Calculated properties

Nb2Mo3 [C2/m] | r²SCAN | volume of the conventional unit cell 164.9 Å³ | number of atoms in the cell 10
BaSrCd2 [R3m] | HSEsol | volume of the conventional unit cell (hexagonal axes) 495.1 Å³ | number of formula units Z 3